First-principles data

Compound & Space group & Theory & Result \\
\hline
CsPbBr3 & Cmcm & r²SCAN & cell volume V 777.3 Å³; number of atoms in the cell 20; volume per atom 38.86 Å³ \\
Mn-Ni-Co compound Mn2NiCo & Pmm2, #25 & PET-OMat-S (machine-learned potential) & unit cell volume (4 atoms) 42.38 Å³ \\
Ni-Li compound NiLi7 & Fm-3m, #225 & PBEsol & unit cell volume 505.9 Å³; number of atoms in the cell 32 \\
dihafnium nitride (Hf2N) & I41/amd, #141 & SevenNet-0 (machine-learned potential) & cell volume 191.3 Å³; number of atoms in the cell 12 \\
CdAl2PoTe3 & P1 & HSE06+D3 & volume of the conventional unit cell 219.2 Å³; number of formula units Z 1 \\
ordered ZnTe0.75S0.25 & P-43m, #215 & Stillinger-Weber (force field) & cell volume V (8 atoms) 208.7 Å³ \\
nickel sesquioxide (Ni2O3) & C2/m, #12 & r2SCAN+U & unit cell volume (20 atoms) 202.4 Å³ \\
Mg2Zn3S3Te2 & R3m & PBEsol & volume of the unit cell (hexagonal axes, 30 atoms) 720.9 Å³ \\